First-principles data

- SiO2(001) (I-42d)/cubic SrS(100) junction: r2SCAN+rVV10 minimum distance across the interface d_min 2.10 Å
- orthorhombic Al2B24C (Pnn2, orthorhombic): DFT (r2SCAN) V_zz(C) 0.71 ×10²¹ V/m², EFG asymmetry (C) 0.38
- P in place of Si at the interface of SiO2 on Si(001), model with a dimer, 1.69×10¹⁴ per cm²: hybrid DFT (HSE06) (remark: energies inside the oxide are probably several eV too high; an idealized interface; this method failed its lab check) ΔE vs. main interface site (Si site, Si interior) 0.26 eV, energy for Si-site substitution in the second atomic layer of Si with respect to the main interfacial site 0.00 eV, energy at the Si site in bulk SiO2 relative to the main interface site 4.82 eV
- orthorhombic Ru4Si3 (Pnma, orthorhombic): DFT (r2SCAN) one-dimensional r.m.s. amplitude of vibration of ruthenium atoms at 0 K 0.032 Å, one-dimensional r.m.s. amplitude of vibration of silicon atoms at 0 K 0.048 Å
- TiV8W3 (P3m1): DFT (r2SCAN) N(E_F) 0.53 per eV per atom
- melt-quenched amorphous La0.37Sc0.24Ti0.23Zr0.16O1.695: r2SCAN+rVV10 (remark: a learned potential made the glass) k_min(300 K) in the Cahill-Pohl model 0.98 W/m·K, κ_min (Cahill-Pohl, high-T limit) 1.1 W/m·K, compressional wave velocity 5.66 km/s, shear sound velocity 2.93 km/s
- TmVO4 (I41/a): DFT (r2SCAN) volumetric mass density 6.93 g/cm³, energy above the convex hull of competing phases 23 meV per atom
- monoclinic ZnIrTi4 (C2/m, monoclinic): DFT (r2SCAN) intraband plasma frequency 2.74 eV, v_F,rms 2.49 ×10⁵ m/s, λ × ρ_0 17.5 ×10⁻¹⁶ Ω m², minimum plasma energy ħω_p 1.94 eV, largest principal value of ω_p 3.48 eV, figure of merit ρλ along the optimal transport axis 11.1 ×10⁻¹⁶ Ω m²
- rhombohedral TaCu3Se3S (R3m, rhombohedral): DFT (r2SCAN) lattice thermal conductivity along the a axis at room temperature from the Boltzmann transport equation with r2SCAN 5.26 W/m·K, κ_ph(300 K) parallel to b from the Peierls–Boltzmann equation at the r²SCAN level 5.26 W/m·K, κ_L along c at room temperature (r2SCAN-BTE) 4.92 W/m·K, phonon mean free path at 50% cumulative lattice thermal conductivity at room temperature (BTE, r2SCAN) 103.0 nm, directionally averaged lattice thermal conductivity κ_l at room temperature for a monoisotopic composition (Peierls–Boltzmann equation, r2SCAN) 5.21 W/m·K, relative weight of four-phonon processes in the scattering of heat-conducting phonons at room temperature (r2SCAN Boltzmann transport) 10.0 %
- orthorhombic Al5Cu3Sc2 (Cmc21, orthorhombic): DFT (r2SCAN) V/N 15.8 Å^3/atom
- monoclinic ZrCe2Na3Se6 (C2/m, monoclinic): r2SCAN+rVV10 distance to the convex hull 38 meV per atom, cohesive energy per atom 4.64 eV atom⁻¹, volumetric mass density 4.90 g/cm³
- trigonal Mn2Ba2F11 (P32, trigonal): r2SCAN+U depth of the opposite-spin VBM below the overall VBM 0.67 eV, opposite-spin CBM relative to the overall CBM 1.20 eV
- rhombohedral Zn4Se3S (R3m, rhombohedral), Ni_Zn, 3a site at (0, 0, 0.25): r2SCAN with HSE06 band edges (+/0) charge transition level above the VBM 0.23 eV, (+/0) charge transition level below the CBM 2.25 eV, (0/-) charge transition level above the VBM 1.85 eV, (0/-) charge transition level below the CBM 0.62 eV
- matlockite-type EuIF: r2SCAN+rVV10 shifted to the HSE06 gap static refractive index n(0) 1.92, ε_inf 3.70, refractive index at 589 nm 1.98, birefringence Δn at long wavelengths 0.072, Δn at 589 nm 0.081, Abbe number V_d 22
- monoclinic CuPd2Ba6 (C2/m, monoclinic): r2SCAN+rVV10 elastic modulus c46 1.4 GPa
- tetragonal Co4Hf4Si7 (I4/mmm, tetragonal): DFT (r2SCAN) intraband plasma frequency 2.10 eV, v_F,rms 2.48 ×10⁵ m/s, λ × ρ_0 31.5 ×10⁻¹⁶ Ω m², minimum plasma energy ħω_p 1.70 eV, largest principal value of ω_p 2.75 eV, figure of merit ρλ along the optimal transport axis 19.9 ×10⁻¹⁶ Ω m²